r2SCAN predicts that ZnPd5As (P4/mmm) (remark: without LO-TO splitting) has a highest zone-center phonon frequency of 238 cm-1.
r2SCAN+D3(BJ) predicts that Sb<sub>2</sub>S<sub>3</sub> (P2<sub>1</sub>/c, no. 14) has a theoretical band gap of 1.81 eV. Experimentally, Sb2S3 (orthorhombic) has a band gap of 1.7 eV (0 K, approximate).
r2SCAN+U+rVV10 gives MnBaKBr<sub>5</sub> (C2/c, no. 15) a volume of 38.8 Å³/atom.
r2SCAN predicts that Pd4Si (Cmmm) has an elastic constant (C11) of 245 GPa, an elastic constant (C12) of 122 GPa, an elastic constant (C13) of 166 GPa, an elastic constant (C22) of 262 GPa, an elastic constant (C23) of 129 GPa and an elastic constant (C33) of 239 GPa.
r2SCAN gives Cu<sub>3</sub>Pd<sub>7</sub> (C2/m, no. 12) a shear modulus of 52.7 GPa, a Young's modulus of 144 GPa, a Poisson ratio of 0.37, a density of 11.1 g/cm³, a hydrostatic bulk modulus of 179 GPa and a universal anisotropy index of 1.5.
r2SCAN predicts that In<sub>2</sub>ZnRhBa (P4/mmm, no. 123) has a permittivity at 633 nm (ε1) of 8.2 and a permittivity at 633 nm (ε2) of 17.
PBEsol gives WMoO6 (Cmmm) (remark: doubtful: the gap is so narrow that the bands may be inverted) a mean electron effective mass of 0.22 m_e.
r2SCAN predicts that CuNaF<sub>4</sub> (I4/mcm, no. 140) has a theoretical least direct gap of 1.84 eV.
HSE06 predicts that Ta2CTe2 (P-3m1) has a theoretical band gap of 0.00 eV.
HSE06 gives the (110) surface of NiBiO4 (I41md) (7.1 Å film) a net magnetic moment of 0.17 μB/atom.
PBEsol predicts that Pd<sub>3</sub>Hf (Pm-3m, no. 221) has a lowest optical phonon at the zone centre (negative if imaginary) of 116.1 cm⁻¹.
r2SCAN gives SnSiF6 (C2/c) an elastic constant (C11) of 69.8 GPa, an elastic constant (C12) of 4.6 GPa, an elastic constant (C13) of 12.1 GPa, an elastic constant (C22) of 51.8 GPa, an elastic constant (C23) of 20.2 GPa and an elastic constant (C33) of 59.1 GPa.